We ran r²SCAN on Y3Mg3Ir2Pd [P-62m, No. 189] and found that its nearest-neighbour bond length d(Mg–Pd) is 2.70 Å, its nearest-neighbour bond length d(Mg–Ir) is 2.82 Å and its nearest-neighbour bond length d(Y–Ir) is 2.98 Å.
When MnCoRuAl [F-43m, No. 216] is calculated with r²SCAN, the nearest-neighbour bond length d(Co–Al) is 2.54 Å, the nearest-neighbour bond length d(Mn–Co) is 2.54 Å and the nearest-neighbour bond length d(Mn–Ru) is 2.54 Å.
We ran r²SCAN on Ca4RhAg3 [R-3m] and found that its nearest-neighbour bond length d(Ca–Rh) is 2.97 Å and its nearest-neighbour bond length d(Ca–Ag) is 3.04 Å.
We ran r²SCAN on BaSr3Pd8 [R3m, No. 160] and found that its shortest Pd–Pd distance is 2.77 Å, its nearest-neighbour bond length d(Sr–Pd) is 3.24 Å and its nearest-neighbour bond length d(Ba–Pd) is 3.28 Å.
When Sc4Sb2AsS [P2/m, No. 10] is calculated with r²SCAN, the nearest-neighbour bond length d(Sc–S) is 2.72 Å, the nearest-neighbour bond length d(Sc–As) is 2.73 Å and the nearest-neighbour bond length d(Sc–Sb) is 2.89 Å.
When Gd2MoO3(SeO3)3 [P-1, No. 2] is calculated with r²SCAN, the nearest-neighbour bond length d(Se–O) is 1.67 Å, the nearest-neighbour bond length d(Mo–O) is 1.74 Å and the nearest-neighbour bond length d(Gd–O) is 2.33 Å.
When CuSiF6·4H2O [P21/c, No. 14] is calculated with r2SCAN+rVV10, the nearest-neighbour bond length d(H–O) is 0.97 Å, the nearest-neighbour bond length d(H–F) is 1.60 Å, the nearest-neighbour bond length d(Si–F) is 1.69 Å and the nearest-neighbour bond length d(Cu–O) is 1.96 Å.
When RbKHF [R3m] is calculated with r²SCAN, the nearest-neighbour bond length d(K–F) is 2.72 Å, the nearest-neighbour bond length d(K–H) is 2.81 Å and the nearest-neighbour bond length d(Rb–F) is 2.81 Å.
We ran r²SCAN on KNa2P3O6N3H3·2H2O [P-1, No. 2] and found that its nearest-neighbour bond length d(O–H) is 0.97 Å, its nearest-neighbour bond length d(N–H) is 1.02 Å, its nearest-neighbour bond length d(P–O) is 1.50 Å, its nearest-neighbour bond length d(Na–O) is 2.31 Å and its nearest-neighbour bond length d(K–O) is 2.71 Å.
We ran r²SCAN on Sc4TaIr5 [P4/mmm] and found that its nearest-neighbour bond length d(Ta–Ir) is 2.73 Å and its nearest-neighbour bond length d(Sc–Ir) is 2.76 Å.
When Ca4Ag5Si3 [Cm] is calculated with r²SCAN, the shortest Si–Si distance is 2.51 Å, the nearest-neighbour bond length d(Ag–Si) is 2.57 Å, the nearest-neighbour bond length d(Ca–Ag) is 3.06 Å and the nearest-neighbour bond length d(Ca–Si) is 3.07 Å.
When Sr2Ir3PtSn4 [P-4m2, No. 115] is calculated with r²SCAN, the nearest-neighbour bond length d(Ir–Sn) is 2.63 Å, the nearest-neighbour bond length d(Pt–Sn) is 2.67 Å and the nearest-neighbour bond length d(Sr–Sn) is 3.46 Å.